Computed values

Sr2WAlO6 [Fm-3m] was studied in DFT-PBEsol, where its bulk modulus B0 equals 188 GPa.
Within r2SCAN+rVV10, orthorhombic Rh2SnTe [Pmn21, #31] is found to have a bulk modulus B0 of 144 GPa.
cubic Na3Mg(CO3)2Cl [Fd-3, #203] was studied in DFT-r2SCAN, where its bulk modulus B0 equals 54 GPa.
Y2VRu3 [P63/mmc] was studied in DFT-r2SCAN, where its bulk modulus B0 equals 155 GPa.
Within DFT-r2SCAN, trigonal SrYIrO6 [P-31c, #163] is found to have a bulk modulus B0 of 84 GPa.
Within PET-OMat-S (machine-learned potential), rhombohedral Fe7V6 [R-3m, #166] is found to have a bulk modulus B0 of 170 GPa.
Within DFT-r2SCAN, Ta3Nb2Mo2 [R-3m] is found to have a bulk modulus B0 of 210 GPa.
Pt2AuB2 [I4/mmm] was studied in DFT-r2SCAN, where its bulk modulus B0 equals 188 GPa.